crystal & symmetry & method & computed ΔEg (direct minus fundamental, SOC-corrected G0W0) [eV] \\
\hline
BaZnO2 & P3121 & G₀W₀@r2SCAN (with r2SCAN's spin-orbit coupling added) & 0.02 \\
HfOSe & P213 & G₀W₀@r2SCAN (with r2SCAN's spin-orbit coupling added) & 0.75 \\
monoclinic RbTaO3 & C2/m & G₀W₀@r2SCAN (with r2SCAN's spin-orbit coupling added) & 0.08 \\